First-principles data

r²SCAN+rVV10 gives the (01-18) surface of InSbSe2 in R-3m (remark: perhaps lowered by a distortion) a γ_surf of 0.33 J/m².

r²SCAN predicts that the (101) surface of AgZn2AlS4 in I-42m has a γ_surf of 0.57 J/m².